Computed values

monoclinic yttrium pyrogermanate (#12), (132) slab; r2SCAN+rVV10; surface energy per unit area: 1.30 J m-2
triclinic V5W3O20 (#1); r2SCAN+U; slope of Eg versus pressure: -19.0 meV/GPa; theoretical derivative of the band gap with respect to ln V: 2.15 eV; theoretical volume deformation potential of the minimum direct band gap: 1.67 eV; volume scaling exponent of the magnetic moment: 0.18; modulus of hydrostatic compression: 113 GPa
orthorhombic SrLaAgSi3 (#69); r2SCAN; imaginary part of the interband dielectric function at 0.5 eV: 22; imaginary part of the interband dielectric function at 0.75 eV: 20; imaginary part of the interband dielectric function at 1 eV: 14; imaginary part of the interband dielectric function at 1.25 eV: 14; imaginary part of the interband dielectric function at 1.5 eV: 13; imaginary part of the interband dielectric function at 2 eV: 12
C8H8O (P21/c); r2SCAN+rVV10; average Bader volume per C atom: 10.7 Å^3; average Bader volume per H atom: 6.4 Å^3; average Bader volume per O atom: 17.4 Å^3
tetragonal CsAgH3 (#139); PET-OMat-S (machine-learned potential); E_f: -0.01 eV/atom
orthorhombic Zn2CdTe3 (#36); Stillinger-Weber (force field); bulk modulus K: 49 GPa
Mo2Ir2PtB5 (Imm2); r2SCAN; Mo 4d orbital occupancy per atom: 5.1; band center ε_4d − EF of occupied Mo states: -3.70 eV; Ir 5d orbital occupancy per atom: 7.8; band center ε_5d − EF of occupied Ir states: -4.04 eV; Pt 5d orbital occupancy per atom: 8.8; band center ε_5d − EF of occupied Pt states: -4.44 eV
triclinic CsGdCl4 (#2); HSE06; theoretical bandgap energy: 5.88 eV
orthorhombic SrNiP (#64); r2SCAN; C11: 114 GPa; C12: 24.6 GPa; C13: 27.6 GPa; C22: 183 GPa; C23: 88.6 GPa; C33: 162 GPa
triclinic K2Au2SnS4 (#2); r2SCAN and r2SCAN+rVV10; high-frequency dielectric constant: 4.71; ionic permittivity: 4.05; optical index n: 2.17; birefringence: 0.213; sub-gap reflectivity R: 0.136; electronic polarisability: 31.4 Å³ per formula unit
monoclinic Pb2Zr3O8 (#12); SevenNet-l3i5 (machine-learned potential) (remark: without LO-TO splitting); highest-frequency Γ mode without LO–TO splitting: 597 cm⁻¹
hexagonal Zr4RuAlC2 (#187), pressurized to 8 GPa; r2SCAN; DOS within ~0.2 eV of EF: 0.580 states/eV per atom
monoclinic LaNpO5 (#15); r2SCAN; energy above the convex hull: 9 meV/atom; E_coh: 6.33 eV/atom; crystal density: 6.35 g/cm3; spin-orbit-corrected formation energy per atom: -3.171 eV/atom
ZnBe3Te4 (P-43m), Cr on Zn's site; r2SCAN with HSE06 band edges; zero-phonon transition energy for hole capture by the q = -1 defect: 1.37 eV; E_rel (h⁺ capture at q = -1): 0.15 eV; ⟨ħω⟩ (h⁺ capture, initial q = -1): 35 meV; lower bound on the Huang–Rhys factor S for hole capture in charge state -1: 4.3; classical NMP hole-capture barrier (initial charge state -1): 2.47 eV; peak photon energy emitted if hole capture by the -1 charge state is radiative: 1.22 eV
tetragonal Sr5GeSi2 (#140); r2SCAN; electric field gradient Vzz at Ge: -0.83 ×10²¹ V/m²; Ge-site field-gradient asymmetry parameter: 0.00; unsigned quadrupole coupling constant (QCC) of Ge: 3.94 MHz; maximum germanium nuclear quadrupole resonance (NQR) frequency: 0.657 MHz; electric field gradient Vzz at Si: 2.90 ×10²¹ V/m²; Si-site field-gradient asymmetry parameter: 0.10
monoclinic magnesium molybdate (#13); r2SCAN; nearest-neighbour Mo–O distance: 1.79 angstrom; nearest-neighbour Mg–O distance: 2.04 angstrom
tetragonal Ir3Co4Pt (#99); r2SCAN (remark: doubtful); E_f: 0.05 eV/atom
monoclinic BaPdAl2O5 (#5); r2SCAN; mean atomic volume: 14.8 Å³/atom
A15 V3Au, +0.5% uniaxial strain parallel to [001]; AM05; DOS within ~0.2 eV of EF: 1.804 states/eV per atom
rhombohedral Ti3S3Se2Te (#146), +2.4% uniaxial strain parallel to [0001]; r2SCAN+D3(BJ); mean transverse normal strain: -0.131 %
trigonal Pd3PtS8 (#164); HSE06+D3(BJ) (remark: doubtful: it includes the strain energy of another functional's geometry); E_f: -0.34 eV/atom
monoclinic Sr2Cu3Zn2 (#12); r2SCAN; unsigned quadrupole coupling constant (QCC) of Zn: 20.2 MHz; maximum zinc nuclear quadrupole resonance (NQR) frequency: 6.04 MHz
CuInF5 (C2/c); r2SCAN+U; average QTAIM charge of Cu: 1.48 e; average QTAIM charge of In: 2.24 e; average QTAIM charge of F: -0.75 e
triclinic C13H15N3O2S (#2); r2SCAN+rVV10; nearest-neighbour C–H distance: 1.08 angstrom; nearest-neighbour C–N distance: 1.15 angstrom; C–C nearest-neighbor distance: 1.39 angstrom; nearest-neighbour O–S distance: 1.44 angstrom